With HSEsol, we obtain for the (001) surface plane of orthorhombic TiAu2Zn2 [Cmcm, No. 63] (8.6 Å film) a DOS within ~0.2 eV of EF of 0.445 states/eV per atom.